Simulation summary

KCuTeS₃ in Cmcm; r2SCAN shifted to the HSE06 gap; calculated onset above band gap 0.33 eV; onset of direct absorption at 10 per μm 0.85 eV; efficiency of an ideal solar cell 0.5 μm thick by direct absorption 8.0 %
HfCoZn in Cmcm, -0.75% uniaxial strain along [100]; SevenNet-l3i5 (machine-learned potential); lowest optical phonon at the zone centre (negative if imaginary) 89.14 cm⁻¹